rubidium sodium aluminum fluoride (Rb2NaAl6F21) (#5), hydrogen at an interstitial site by r²SCAN with HSE06 band edges (remark: By its imaginary polar vibration the perfect crystal would distort at 0 K, and these numbers are for the undistorted form) => zero phonon line (hole capture at charge 0) 6.85 eV, relaxation energy (hole capture at charge 0) 6.02 eV
Y3CuO (Cmcm) by r²SCAN => density 5.64 g/cm³, energy above competing phases 40 meV/atom, cohesive energy 5.17 eV/atom, states at Fermi level 0.68 per eV per atom
hafnium titanium oxide (HfTiO4) (#65), electrons in the conduction band by r²SCAN+SOC => highest power factor over relaxation time (300 K) 24 ×10¹⁰ W/(m K² s), highest power factor over relaxation time (600 K) 53 ×10¹⁰ W/(m K² s), highest power factor over relaxation time (900 K) 69 ×10¹⁰ W/(m K² s)
nickel oxide (Ni6O7) (#2) by r²SCAN+U => electron density of states mass 3.5 m_e, effective density of conduction states at 300 K 1.6e+20 per cm³, distance to the next conduction band of its spin 0.00 eV, hole mass 5.0 m_e, hole density of states mass 3.9 m_e, effective density of valence states at 300 K 1.9e+20 per cm³
vanadium nitride (VN) (#109) by GAM => shear modulus (Hill average) 261.4 GPa, Young's modulus (Hill average) 612.4 GPa, elastic constant C11 729.2 GPa, elastic constant C12 118.7 GPa, elastic constant C13 123.1 GPa, elastic constant C33 614.4 GPa; vs experiment: VN (Fm-3m): shear modulus 159 GPa (isotropic average); VN (cubic, Fm-3m): Young's modulus 380 GPa (298 K)
Sc8GeTe4Se3 (#166) by r²SCAN => interband ε2 (0.5 eV) 34, interband ε2 (0.75 eV) 8.5, interband ε2 (1 eV) 7.3, interband ε2 (1.25 eV) 16, interband ε2 (1.5 eV) 10, interband ε2 (2 eV) 7.6
YFeCrO5 (P21/c) by r²SCAN+U => gap slope with pressure -11.9 meV/GPa, computed gap slope with log volume 2.08 eV, computed least direct gap slope with log volume 0.80 eV, log moment slope with log volume 0.19, hydrostatic bulk modulus 174 GPa
BiRhTe (P213) by r²SCAN => largest longitudinal e 0.31 C/m², largest longitudinal d 3.1 pC/N, largest shear d 5.3 pC/N, size of hydrostatic d 0.0 pC/N, largest longitudinal g 8.3 mV m/N, largest thickness coupling k2 0.2 %
hafnium zirconium oxide (HfZr3O8) (#121) by HSE06 => reflectance at 589 nm 13.72 %, refractive index at 589 nm 2.176, extinction coefficient at 589 nm 0.000, refractive index at 193 nm 2.990
La3VO5(OH)3 (12-1) surface (#11), outermost layer H (out of VOH), subsurface O, H, O2H, O, VO (out of VOH) and La, from the bulk band edges by r²SCAN+U => surface ionization energy 3.73 eV
β-FeSO4 by HSE06 => electronic permittivity 2.80, refractive index 1.67, birefringence 0.011, reflectance below the gap 0.064, electronic polarisability 6.41 Å³ per formula unit
lead protactinium molybdenum oxide (Pb2PaMoO6) (#12) by r²SCAN+U => Curie Weiss temperature -45 K
magnesium cadmium telluride (MgCd4Te5) (#119), cadmium-on-tellurium antisite defect, site 2c at 0 0.5 0.25 by r²SCAN+rVV10 with HSE06 band edges (remark: further charges may be stable) => unpaired electrons (charge +2) 0.00, unpaired electrons (charge 0) 0.00, unpaired electrons (charge -1) 1
Ta2NbCo9 (R-3m) by r²SCAN => states at the Fermi level per eV per atom of its element (Ta 5d) 0.16, states at the Fermi level per eV per atom of its element (Nb 4d) 0.15, states at the Fermi level per eV per atom of its element (Co 3d) 0.85
72.6HfO2·27.4La2O3 glass by r²SCAN+rVV10 (remark: a learned potential made the glass) => harmonic heat capacity (100 K) 0.137 J/(g K), harmonic heat capacity (150 K) 0.196 J/(g K), harmonic heat capacity (200 K) 0.239 J/(g K), harmonic heat capacity (250 K) 0.270 J/(g K), harmonic heat capacity (300 K) 0.292 J/(g K), harmonic heat capacity (400 K) 0.319 J/(g K)
calcium cobalt tungsten oxide (Ca2CoWO6) (#146) by r²SCAN+U and HSE06 => largest shear thickness coupling k2 17.6 %, largest clamped film e31f 2.27 C/m², largest harvesting figure 10.2 GPa